Formula & Space group & Method & Result \\
\hline
CaAl & Pmmn & r²SCAN & CIE 1976 lightness 80; CIE a* 2; CIE 1976 b* coordinate 2; CIELAB chroma 3 \\
YScCu2 & P4/mmm & r²SCAN & mean net atomic charge of Y from Bader analysis 1.48 e; mean net atomic charge of Sc from Bader analysis 1.49 e; mean net atomic charge of Cu from Bader analysis -1.49 e \\